Q: What does DFT (r2SCAN) give for AuSr₂Sb (space group #225)?
A: The frequency of the lowest Γ-point optical mode (negative values denote imaginary frequencies) is 45.03 cm⁻¹, the direction-averaged lattice contribution to the thermal conductivity at 300 K is 0.877 W/m-K and the mean phonon thermal conductivity κph at 300 K, excluding phonon-isotope scattering is 0.878 W/m-K.

Task: estimate the DFT (PBEsol) result for γ′-Ni3Al (space group Pm-3m) (+1.2% biaxial strain in the (110) plane).
Answer: frequency of the lowest Γ-point optical mode (negative values denote imaginary frequencies) 205.3 cm⁻¹

Q: What does AM05 give for Sc₆O (space group #162) (-4.5% uniaxial deformation along [0001])?
A: The frequency of the lowest Γ-point optical mode (negative values denote imaginary frequencies) is 161.9 cm⁻¹.

Task: estimate the DFT (PBEsol) result for InLiSeTe (space group #160).
Answer: frequency of the lowest Γ-point optical mode (negative values denote imaginary frequencies) 39.36 cm⁻¹